Computed values

We ran r2SCAN+U on KMnClF2 [P4/mmm] and found that its unit-cell volume is 91.60 Å³ and its number of atoms in the cell is 5.